When CrCsICl2 (space group P4_2/mcm, tetragonal) is calculated with r²SCAN+U, the unit-cell volume is 651.2 Å³ and the number of atoms in the cell is 20. We ran PBEsol on AlIrPt (space group P3m1, trigonal) and found that its unit-cell volume is 42.72 Å³ and its number of formula units Z is 1. When manganese disilicide (MnSi2) (space group I4/mcm, tetragonal) is calculated with r²SCAN, the unit-cell volume is 147.1 Å³ and the number of atoms in the cell is 12. We ran TM on Ag3Pt5 (space group R-3m, rhombohedral) and found that its unit-cell volume (hexagonal axes) is 372.1 Å³ and its number of atoms in the cell is 24. When TiZrTe4 (space group P2/m, monoclinic) is calculated with LDA, the unit-cell volume (6 atoms) is 155.2 Å³. When SnTi4Se6Te4 (space group P3m1, trigonal) is calculated with r²SCAN+rVV10, the unit-cell volume is 380.5 Å³, the number of atoms in the cell is 15 and the volume per atom is 25.37 Å³. When orthorhombic lanthanum cuprate is calculated with SevenNet-l3i5 (machine-learned potential), the unit-cell volume is 390.9 Å³ and the number of formula units Z is 4. When InPd9 (space group C2, monoclinic) is calculated with PBE, the unit-cell volume is 316.2 Å³ and the number of formula units Z is 2.